Simulation summary

According to r2SCAN+rVV10, Ta₂WCN₂ in Amm2, no. 38 has a unit cell volume of 136.3 Å³ and a number of formula units Z of 2.
At the r2SCAN+rVV10 level, (S8)3(AsBr3) in R3m shows a unit cell volume (hexagonal axes, Z = 3) of 2216 Å³.
According to r2SCAN0, Li₂MgF₄ in P4₁22, no. 91 has a unit cell volume of 273.8 Å³, a number of atoms in the cell of 28 and a volume per atom of 9.780 Å³.
At the r²SCAN level, Pd₉Cu₂Te in P4/mmm, no. 123 shows a unit cell volume (Z = 1) of 179.8 Å³.
According to MACE-MPA-0 (machine-learned potential), Ba2CaTaSe6 in C2/m (remark: doubtful: it relaxed to a cell whose proportions differ from the given one's by over 8%) has a unit cell volume (20 atoms) of 609.9 Å³ and a volume per atom of 30.50 Å³.
According to GAM, In3AlSb2Te6 in C2/m (remark: doubtful: it relaxed to a cell whose proportions differ from the given one's by over 8%) has a unit cell volume of 852.7 Å³ and a number of formula units Z of 2.
According to r2SCAN+rVV10, orthorhombic KAlO₂ has a unit cell volume of 900.3 Å³, a number of atoms in the cell of 64 and a volume per atom of 14.07 Å³.
At the r²SCAN level, cotunnite-type CaH₂ in Pnma, no. 62 shows a unit cell volume of 141.5 Å³ and a number of atoms in the cell of 12.
At the GGA-PBE level, ZrTa₂Os₃Si₃ in Ima2, no. 46 shows a unit cell volume of 550.1 Å³ and a number of formula units Z of 4.
At the LAK level, ZrPt₂CoSi₄ in Pm, no. 6 shows a unit cell volume of 121.7 Å³, a number of formula units Z of 1 and a volume per atom of 15.21 Å³.
At the PET-OMat-S (machine-learned potential) level, KCuZrS3 in Cmcm shows a unit cell volume (24 atoms) of 527.9 Å³.
At the PET-OMat-S (machine-learned potential) level, SrAg₂Sn₃ in P6/mmm, no. 191 shows a unit cell volume of 163.1 Å³ and a number of atoms in the cell of 6.
At the LDA level, NpGa3 in Pm-3m shows a unit cell volume (4 atoms) of 71.08 Å³.
At the r²SCAN level, Bi₆SnO₁₂ in R-3, no. 148 shows a unit cell volume (hexagonal axes, Z = 3) of 860.7 Å³ and a volume per atom of 15.10 Å³.
According to HSE06, RbInMo₂O₈ in P-3m1, no. 164 has a unit cell volume of 232.0 Å³ and a number of formula units Z of 1.
According to r²SCAN, Sc₈GeAs₃Te₄ in R-3m, no. 166 has a unit cell volume (hexagonal axes, 48 atoms) of 1105 Å³ and a volume per atom of 23.02 Å³.